According to HSE06, substitutional Co on the Pd site (next to 4 Pd, 3 Zn and 4 Zr) in trigonal AlZnPd4Zr2 (P-3m1, no. 164) (1 in 16) has a substitution energy E_sub of 1.86 eV.
At the r²SCAN+SOC level, substitutional Zn on the Sn site in trigonal SnIrLa (P31m, no. 157) (1 in 9) (remark: doubtful: it includes the strain energy of another functional's geometry) shows a substitution energy E_sub of 1.03 eV.
According to optPBE-vdW, Se substituting for As in In4P3As (Pmm2) (1 in 4) (remark: doubtful: it includes the strain energy of another functional's geometry) has a substitution energy E_sub of 0.03 eV.
At the vdW-DF-cx level, Pb substituting for Ge (site 2 of 2) in SnGeTe2 (Pm) (1 in 8) (remark: doubtful: it includes the strain energy of another functional's geometry) shows a substitution energy E_sub of -0.52 eV.
According to MACE-MPA-0 (machine-learned potential), substitutional Sb on the Se site (site 6 of 7) in trigonal ordered HfSe1.75Te0.25 (P3m1, no. 156) (1 in 21) (remark: doubtful: it includes the strain energy of another functional's geometry) has a substitution energy E_sub of 2.43 eV.
At the MACE-MPA-0 (machine-learned potential) level, Rh substituting for V in A15 V3Ge (Pm-3n) (1 in 24) shows a substitution energy E_sub of -0.56 eV.
According to PBEsol, substitutional Ge on the Al site in Heusler AlCo2Nb (Fm-3m, no. 225) (1 in 8) has a substitution energy E_sub of 0.57 eV.
At the PBEsol level, Co substituting for Fe in Ba3RuFe2O9 (P-3m1) (1 in 4) shows a substitution energy E_sub of 1.20 eV.
According to vdW-DF3-opt2, substitutional Ca on the Ba site (6-fold site) in palmierite-type Nb2Ba3O8 (1 in 12) has a substitution energy E_sub of 0.51 eV.
At the r²SCAN+SOC level, substitutional Na on the Ta site in tetragonal CoTa2 (I4/mcm, no. 140) (1 in 16) (remark: doubtful: it includes the strain energy of another functional's geometry) shows a substitution energy E_sub of 3.88 eV.
According to PET-OMat-S (machine-learned potential), substitutional Rh on the Ir site in tetragonal CoIrMn4Si2 (P-4m2, no. 115) (1 in 4) has a substitution energy E_sub of -0.05 eV.
According to PBEsol, substitutional Sn on the Ge site in hexagonal Cu3Ca2Ge (P6_3/mmc, no. 194) (1 in 6) has a substitution energy E_sub of 0.17 eV.
According to PBEsol, substitutional O on the N site in hexagonal SnSc3N2 (P6_3/mmc, no. 194) (1 in 12) has a substitution energy E_sub of -2.06 eV.
According to MS-PBEl, substitutional Pd on the Rh site in cubic RhRuHf2 (Fm-3m, no. 225) (1 in 8) (remark: doubtful: it includes the strain energy of another functional's geometry) has a substitution energy E_sub of 0.52 eV.
According to PBEsol, substitutional S on the N site (6-fold site) in orthorhombic ordered Mg2.5Zn0.5N2 (Pmmn, no. 59) (1 in 16) (remark: doubtful) has a substitution energy E_sub of 0.23 eV.
According to SevenNet-l3i5 (machine-learned potential), S substituting for Se in Y4AsP2Se (P2/m) (1 in 4) has a substitution energy E_sub of -0.27 eV.